Calculated properties

| crystal | symmetry | method | result |
|---|---|---|---|
| monoclinic Na₂YUTe₄ | P2/m | r2SCAN+rVV10 | energy above hull 4 meV/atom; cohesive energy 4.19 eV/atom; density 5.72 g/cm³ |
| orthorhombic CsAgNiF₅ | Imma | r2SCAN+U | energy above hull 34 meV/atom; density 4.89 g/cm³ |
| Rb2Cr2UTe6 | C2/m | r2SCAN+rVV10 | energy above hull 31 meV/atom; cohesive energy 3.59 eV/atom; density 5.55 g/cm³; formation energy with spin-orbit coupling -0.843 eV/atom |
| monoclinic ordered Cd₀.₅Zn₀.₅O | Pc | r2SCAN meta-GGA | energy above hull 102 meV/atom; cohesive energy 3.40 eV/atom; density 6.92 g/cm³ |